{"formula": "α-bismuth orthoniobate", "xc": "DFT-HSE06", "maximum directional lattice thermal conductivity κ_lat at T = 300 K (BTE with HSE06 force constants) [W/(m·K)]": 3.32}
{"formula": "Gd2ZrO5", "sg": "Pnma", "case": "temperature: 300", "xc": "DFT-HSE06", "remark": "without scattering by spins", "maximum directional lattice thermal conductivity κ_lat at T = 300 K (BTE with HSE06 force constants) [W/(m·K)]": 7.01, "HSE06-BTE average κ_lat at 300 K with no isotope scattering [W/(m·K)]": 4.88, "κL along a at 300 K (HSE06, BTE) [W/(m·K)]": 3.72, "κL along b at 300 K (BTE, HSE06) [W/(m·K)]": 7.01, "HSE06 lattice thermal conductivity κ_lat in the c direction at 300 K from the phonon Boltzmann equation [W/(m·K)]": 3.82}